First-principles data

crystal & symmetry & system & theory & result \\
\hline
IrAlBiO$_6$ & #163 & at 300 K & r²SCAN & lattice thermal conductivity 4.5 W/m-K; lattice contribution to thermal conductivity in the isotopically pure limit 4.6 W/m-K; phonon thermal conductivity for a grain size of 100 nm 3.5 W/m-K; lattice heat diffusivity 1.8 mm²/s; isochoric heat capacity per unit volume 2.56 MJ/(m³ K); heat-capacity-weighted anharmonic linewidth-to-frequency ratio in percent 1.4 \\
Cd$_2$Mg$_2$Te$_3$Se & #5 & at 300 K & r²SCAN+rVV10 & lattice thermal conductivity along the a axis 3.9 W/m-K; b-axis lattice thermal conductivity 4.2 W/m-K; c-axis phonon thermal conductivity k$_{ph}$ 3.9 W/m-K \\
cesium uranyl bromide & #14 & at 300 K & r²SCAN+rVV10 & lattice thermal conductivity 0.30 W/m-K; lattice contribution to thermal conductivity in the isotopically pure limit 0.30 W/m-K; phonon thermal conductivity for a grain size of 100 nm 0.28 W/m-K; lattice heat diffusivity 0.25 mm²/s; isochoric heat capacity per unit volume 1.16 MJ/(m³ K) \\
BiLa$_3$S$_6$ & #148 & at 600 K & r²SCAN+rVV10 & lattice thermal conductivity 1.4 W/m-K; lattice contribution to thermal conductivity in the isotopically pure limit 1.4 W/m-K; phonon thermal conductivity for a grain size of 100 nm 1.1 W/m-K; lattice heat diffusivity 1.0 mm²/s; isochoric heat capacity per unit volume 1.39 MJ/(m³ K); heat-capacity-weighted anharmonic linewidth-to-frequency ratio in percent 4.6 \\